DFT results

r²SCAN+rVV10 with HSE06 band edges predicts that cubic V3Sb(111) on top of fluorite-type HgF2(111) (remark: this method failed a lab check: a barrier's change between two metals on one substrate) has an electron barrier height of -0.46 eV and a hole barrier height of 2.94 eV.

r²SCAN+rVV10 with HSE06 band edges gives P63/mmc Ta2AlC(0001) on P63mc GaN(0001)B, fit 3 (remark: this method failed a lab check: a barrier's change between two metals on one substrate) an electron barrier height of 0.188 eV and a hole barrier height of 3.01 eV.

r²SCAN+rVV10 with HSE06 band edges predicts that tetragonal TiAl3(101) on top of trigonal CaSb2O6(10-11), coincidence cell 3 (remark: this method failed a lab check: a barrier's change between two metals on one substrate) has an electron barrier height of 0.229 eV and a hole barrier height of 4.58 eV.

r²SCAN+rVV10 with HSE06 band edges predicts that C40 NbGe2(0001) on top of rhombohedral Al2O3(0001) (remark: this method failed a lab check: a barrier's change between two metals on one substrate) has an electron barrier height of 4.84 eV and a hole barrier height of 3.36 eV.

r²SCAN with HSE06 band edges gives the OsO2–InGaP2(110) interface (remark: this method failed its lab check) an electron barrier height of 0.92 eV and a hole barrier height of 0.81 eV.

r²SCAN+rVV10 with HSE06 band edges predicts that orthorhombic CuTe(001) on top of tetragonal Bi2O2Se(103), coincidence cell 2 (remark: this method failed a lab check: a barrier's change between two metals on one substrate) has an electron barrier height of 0.418 eV and a hole barrier height of 0.530 eV.

r²SCAN+rVV10 with HSE06 band edges gives Ni(001) on ZnF2(110) (rutile structure) an electron barrier height of 1.79 eV.